- Ba5Au3 (space group I4/mcm): r2SCAN meta-GGA convex hull distance ΔE_hull 34 meV atom⁻¹, cohesive energy per atom 3.14 eV atom⁻¹, N(E_F) 0.66 per eV per atom, bare linear specific-heat coefficient γ_b 12.40 mJ/(mol K²), ρ 6.92 g/cc, DFT+SOC formation energy -0.590 eV atom⁻¹
- Ga3 Pd1 Sc3 Si2 (space group P-62m): r2SCAN meta-GGA convex hull distance ΔE_hull 22 meV atom⁻¹, cohesive energy per atom 4.54 eV atom⁻¹, N(E_F) 0.41 per eV per atom, bare linear specific-heat coefficient γ_b 8.73 mJ/(mol K²), ρ 5.54 g/cc
- Al9 Rh4 Sc11 (space group Cmmm): r2SCAN meta-GGA convex hull distance ΔE_hull 23 meV atom⁻¹, cohesive energy per atom 4.81 eV atom⁻¹, N(E_F) 0.47 per eV per atom, bare linear specific-heat coefficient γ_b 26.6 mJ/(mol K²), ρ 4.26 g/cc
- Cu2 Fe1 Pd3 (space group P4/mmm): r2SCAN meta-GGA convex hull distance ΔE_hull 9 meV atom⁻¹, cohesive energy per atom 4.28 eV atom⁻¹, N(E_F) 0.41 per eV per atom, bare linear specific-heat coefficient γ_b 5.82 mJ/(mol K²), ρ 10.34 g/cc
- CrNb2Te4 (space group C2/m): r2SCAN meta-GGA convex hull distance ΔE_hull 15 meV atom⁻¹, cohesive energy per atom 4.14 eV atom⁻¹, N(E_F) 0.30 per eV per atom, bare linear specific-heat coefficient γ_b 4.97 mJ/(mol K²), ρ 7.26 g/cc, DFT+SOC formation energy -0.504 eV atom⁻¹
- Co2 Ti5 Zn1 Zr2 (space group P4/mbm): r2SCAN meta-GGA convex hull distance ΔE_hull 50 meV atom⁻¹, cohesive energy per atom 4.75 eV atom⁻¹, N(E_F) 1.06 per eV per atom, bare linear specific-heat coefficient γ_b 25.0 mJ/(mol K²), ρ 6.03 g/cc
- ScCr2HfS6 (space group R3): r2SCAN meta-GGA convex hull distance ΔE_hull 67 meV atom⁻¹, cohesive energy per atom 4.98 eV atom⁻¹, N(E_F) 0.34 per eV per atom, bare linear specific-heat coefficient γ_b 8.1 mJ/(mol K²), ρ 4.42 g/cc, DFT+SOC formation energy -1.470 eV atom⁻¹
- CaZn6Al (space group P4/mmm): r2SCAN meta-GGA convex hull distance ΔE_hull 134 meV atom⁻¹, cohesive energy per atom 1.93 eV atom⁻¹, N(E_F) 0.34 per eV per atom, bare linear specific-heat coefficient γ_b 6.40 mJ/(mol K²), ρ 5.26 g/cc
- BaCuSnSb (space group Cmcm): r²SCAN+rVV10 convex hull distance ΔE_hull 31 meV atom⁻¹, cohesive energy per atom 3.76 eV atom⁻¹, N(E_F) 0.37 per eV per atom, bare linear specific-heat coefficient γ_b 3.48 mJ/(mol K²), ρ 6.79 g/cc, DFT+SOC formation energy -0.606 eV atom⁻¹
- As1 O33 Ta12 (space group C2): r2SCAN meta-GGA convex hull distance ΔE_hull 25 meV atom⁻¹, cohesive energy per atom 7.09 eV atom⁻¹, N(E_F) 0.17 per eV per atom, bare linear specific-heat coefficient γ_b 18.4 mJ/(mol K²), ρ 7.32 g/cc, DFT+SOC formation energy -2.908 eV atom⁻¹
- Sn5 Sr2 Zn3 (space group Ibam): r2SCAN meta-GGA convex hull distance ΔE_hull 57 meV atom⁻¹, cohesive energy per atom 2.76 eV atom⁻¹, N(E_F) 0.27 per eV per atom, bare linear specific-heat coefficient γ_b 6.3 mJ/(mol K²), ρ 6.13 g/cc, DFT+SOC formation energy -0.334 eV atom⁻¹
- Cu3 Mg9 Sr1 (space group C2/m): r2SCAN meta-GGA convex hull distance ΔE_hull 58 meV atom⁻¹, cohesive energy per atom 2.26 eV atom⁻¹, N(E_F) 0.45 per eV per atom, bare linear specific-heat coefficient γ_b 13.8 mJ/(mol K²), ρ 3.07 g/cc
- Ti1 Zn2 Zr1 (space group P4/mmm): r2SCAN meta-GGA convex hull distance ΔE_hull 19 meV atom⁻¹, cohesive energy per atom 3.60 eV atom⁻¹, N(E_F) 0.18 per eV per atom, bare linear specific-heat coefficient γ_b 1.76 mJ/(mol K²), ρ 6.69 g/cc
- Ca1 Pt2 Zr1 (space group P4/mmm): r2SCAN meta-GGA convex hull distance ΔE_hull 31 meV atom⁻¹, cohesive energy per atom 5.84 eV atom⁻¹, N(E_F) 0.57 per eV per atom, bare linear specific-heat coefficient γ_b 5.36 mJ/(mol K²), ρ 10.64 g/cc, DFT+SOC formation energy -1.026 eV atom⁻¹
- Cu1 Mg4 Pd3 (space group R-3m): r2SCAN meta-GGA convex hull distance ΔE_hull 20 meV atom⁻¹, cohesive energy per atom 3.43 eV atom⁻¹, N(E_F) 0.33 per eV per atom, bare linear specific-heat coefficient γ_b 6.24 mJ/(mol K²), ρ 6.37 g/cc
- ScTa2Al4 (space group I4/mmm): r2SCAN meta-GGA convex hull distance ΔE_hull 25 meV atom⁻¹, cohesive energy per atom 5.29 eV atom⁻¹, N(E_F) 0.35 per eV per atom, bare linear specific-heat coefficient γ_b 5.81 mJ/(mol K²), ρ 6.92 g/cc, DFT+SOC formation energy -0.393 eV atom⁻¹
- PaHSBr (space group R3m): r²SCAN+rVV10 convex hull distance ΔE_hull 25 meV atom⁻¹, cohesive energy per atom 4.86 eV atom⁻¹, N(E_F) 0.43 per eV per atom, bare linear specific-heat coefficient γ_b 4.04 mJ/(mol K²), ρ 6.58 g/cc, DFT+SOC formation energy -1.423 eV atom⁻¹
- Al2 Au2 Y1 Zn1 (space group P-3m1): r2SCAN meta-GGA convex hull distance ΔE_hull 76 meV atom⁻¹, cohesive energy per atom 3.86 eV atom⁻¹, N(E_F) 0.43 per eV per atom, bare linear specific-heat coefficient γ_b 6.00 mJ/(mol K²), ρ 8.94 g/cc, DFT+SOC formation energy -0.623 eV atom⁻¹
- Ni6 Ta1 Zr1 (space group P-6m2): r2SCAN meta-GGA convex hull distance ΔE_hull 11 meV atom⁻¹, cohesive energy per atom 5.58 eV atom⁻¹, N(E_F) 0.41 per eV per atom, bare linear specific-heat coefficient γ_b 7.84 mJ/(mol K²), ρ 10.48 g/cc, DFT+SOC formation energy -0.383 eV atom⁻¹
- Pt2TiAl (space group Pmmn): r2SCAN meta-GGA convex hull distance ΔE_hull 4 meV atom⁻¹, cohesive energy per atom 5.96 eV atom⁻¹, N(E_F) 0.58 per eV per atom, bare linear specific-heat coefficient γ_b 5.48 mJ/(mol K²), ρ 12.89 g/cc, DFT+SOC formation energy -1.037 eV atom⁻¹
- B2 Ru5 Sc2 Sn1 (space group P4/mbm): r2SCAN meta-GGA convex hull distance ΔE_hull 22 meV atom⁻¹, cohesive energy per atom 6.09 eV atom⁻¹, N(E_F) 0.79 per eV per atom, bare linear specific-heat coefficient γ_b 18.7 mJ/(mol K²), ρ 8.88 g/cc, DFT+SOC formation energy -0.567 eV atom⁻¹
- Zn2 Zr3 (space group P4₂/mnm): r2SCAN meta-GGA convex hull distance ΔE_hull 31 meV atom⁻¹, cohesive energy per atom 4.23 eV atom⁻¹, N(E_F) 0.99 per eV per atom, bare linear specific-heat coefficient γ_b 11.65 mJ/(mol K²), ρ 6.85 g/cc [lab value: density = 6.6 g/cm³ (single crystal)]
- N1 S5 Y5 (space group C2/m): r2SCAN meta-GGA convex hull distance ΔE_hull 68 meV atom⁻¹, cohesive energy per atom 5.89 eV atom⁻¹, N(E_F) 0.27 per eV per atom, bare linear specific-heat coefficient γ_b 6.9 mJ/(mol K²), ρ 4.33 g/cc
- Co3 Ga2 Sm1 (space group P6/mmm): r2SCAN meta-GGA convex hull distance ΔE_hull 113 meV atom⁻¹, N(E_F) 0.60 per eV per atom, bare linear specific-heat coefficient γ_b 8.52 mJ/(mol K²), ρ 8.56 g/cc, non-4f contribution to the total magnetic moment 0.00 μB per formula unit